Simulation summary

HSE run on Ga₄Sb₃As (space group No. 215), O atom occupying an As lattice site (OAs) finished: (0/+) level relative to the valence band maximum = 0.39 eV, (0/+) level's depth below the conduction band minimum = 0.07 eV, (−/0) level relative to the valence band maximum = 0.41 eV, (−/0) level's depth below the conduction band minimum = 0.06 eV
HSE06 + spin-orbit coupling run on BaSi₂O₂N₂ (space group No. 60), electrons finished: Seebeck coefficient at 600 K and a carrier concentration of 1e+18 cm⁻³ = -589 μV K⁻¹, Seebeck coefficient at 600 K and a carrier concentration of 1e+19 cm⁻³ = -391 μV K⁻¹, Seebeck coefficient at 600 K and a carrier concentration of 1e+20 cm⁻³ = -195 μV K⁻¹, Seebeck coefficient at 600 K and a carrier concentration of 1e+21 cm⁻³ = -37 μV K⁻¹
r2SCAN+DMFT at 600 K with a fixed double counting, paramagnetic run on NiCoSe₄ (space group No. 29) finished: paramagnetic DMFT band gap = 0.0 eV, maximum root-mean-square z component of the instantaneous local moment in DMFT = 1.49 μ_B, largest persistent on-site moment along one axis in the paramagnetic DMFT solution = 0.70 μ_B
r²SCAN run on Zr₂AlGe (space group No. 11) finished: D(E_F) = 0.44 per eV per atom
r²SCAN run on alpha-Zn₃V₂O₈ (010) (remark: on (010), nearest to O and Zn) finished: ΔE‡_diss(H₂*, r²SCAN) = 0.62 eV, dissociative adsorption barrier of gas-phase H₂ (r2SCAN) = 0.503 eV, dissociative chemisorption energy of H₂ with fragments on neighbouring sites at the r²SCAN level = -0.23 eV, H₂ dissociation TS energy (r2SCAN) = 0.50 eV
r²SCAN run on K4Tl3AuO8 (space group C2/m) finished: ⟨V_Bader⟩(K) = 18.1 Å3, ⟨V_Bader⟩(Tl) = 17.0 Å3, ⟨V_Bader⟩(Au) = 17.5 Å3, ⟨V_Bader⟩(O) = 14.2 Å3
HSE06 + spin-orbit coupling run on BeP₂ (space group No. 14), holes finished: Seebeck coefficient at 300 K and a carrier concentration of 1e+18 cm⁻³ = 516 μV K⁻¹, Seebeck coefficient at 300 K and a carrier concentration of 1e+19 cm⁻³ = 319 μV K⁻¹, Seebeck coefficient at 300 K and a carrier concentration of 1e+20 cm⁻³ = 134 μV K⁻¹, Seebeck coefficient at 300 K and a carrier concentration of 1e+21 cm⁻³ = 28 μV K⁻¹
r²SCAN run on Zr₂PdCu₃In₂ (space group No. 115) finished: ρ (I ∥ a) at 300 K = 19 μΩ cm, ρ (I ∥ c) at 300 K = 19 μΩ cm
r2SCAN+rVV10 run on LiMgGaO₃ (space group No. 36) finished: total magnetic moment per atom = 0.0 μB per atom
r2SCAN+rVV10 with HSE06 band edges run on InP(110) [F-43m] covered by BaS(100) [Fm-3m] finished: valence band lineup (BaS measured from InP) = -0.885 eV, conduction band lineup (BaS measured from InP) = 0.799 eV
r2SCAN+rVV10 run on BaAl₂S₄ (space group No. 125) finished: Pugh ratio (K/G) = 1.73, v_l = 4.75 km s⁻¹, speed of sound (transverse waves) = 2.71 km s⁻¹, average elastic wave velocity v_m = 3.02 km s⁻¹, Debye temperature = 306 K, amorphous limit of the lattice thermal conductivity = 0.66 W m-1 K-1
r2SCAN+U run on MgMoO₃ (space group No. 62) finished: max. AM spin splitting = 0.08 eV, average altermagnetic (AM) splitting of opposite-spin bands = 0.013 eV, altermagnetic (AM) stabilisation energy ΔE = min(E_non-AM) − min(E_AM) = 4.7 meV per magnetic atom